{"compound": "monoclinic ZrO2", "space_group": "P21/c", "system": "Y on Zr's site next to a vacancy of O", "method": "r2SCAN", "charge-state transition level (+/0) referenced to the VBM [eV]": 3.08, "charge-state transition level (0/-) referenced to the VBM [eV]": 3.75}